First-principles data

Task: estimate the PET-OMat-S+D3(BJ) (machine-learned potential) result for an ultrathin sheet of BiSc$_2$SbSe$_4$Te$_2$ [Cm] (2 layers).
Answer: cleaving energy 0.63 J/m²

Task: estimate the rev-vdW-DF2 result for an ultrathin sheet of alpha-GeSe [Pnma] (3 layers).
Answer: cleaving energy 0.51 J/m²

Q: What does PBE+D3(BJ) give for an ultrathin sheet of GaTlSSe [P3m1] (3 layers)?
A: The cleaving energy is 0.35 J/m².

Task: estimate the PBE+D3(BJ) result for an ultrathin sheet of Mo$_2$W$_2$S$_5$Se$_3$ [Cm] (2 layers).
Answer: cleaving energy 0.57 J/m²

Task: estimate the PBE+D3(BJ) result for a sheet of NbSe2 [P63/mmc] (4 layers).
Answer: cleaving energy 0.68 J/m²

Q: What does PET-MAD-S 1.6+D3(BJ) (machine-learned potential) give for an ultrathin sheet of GaInS$_2$ [P3m1] (1 layer)?
A: The cleaving energy is 0.30 J/m².

Task: estimate the optB88-vdW result for a sheet of WMoO4Br4 [Pm] (1 layer).
Answer: cleaving energy 0.17 J/m²

Q: What does rVV10 give for a sheet of MoSSe [Pnma] (1 layer)?
A: The cleaving energy is 0.44 J/m².

Q: What does PBE+D3 give for an ultrathin sheet of rhombohedral Sb$_2$Se$_3$ (2 layers)?
A: The cleaving energy is 0.36 J/m².

Q: What does PET-MAD-S 1.6+D3(BJ) (machine-learned potential) give for a sheet of ε-InSe [P-6m2] (3 layers)?
A: The cleaving energy is 0.30 J/m².

Q: What does DFT-LDA give for an ultrathin sheet of Bi$_2$Sb$_2$SeTe$_5$ [Pm] (1 layer)?
A: The cleaving energy is 0.30 J/m².

Q: What does r2SCAN+D3(BJ) give for a sheet of HfZrSe4 [P2/c] (2 layers)?
A: The cleaving energy is 0.36 J/m².